Computed values

crystal & symmetry & functional & result \\
\hline
reidite (ZrSiO4) & I41/a & GGA-PBE & unit cell volume 241.8 Å³; number of formula units Z 4 \\
L12 ScGa₃ & Pm3̄m & r²SCAN & unit cell volume (4 atoms) 67.56 Å³ \\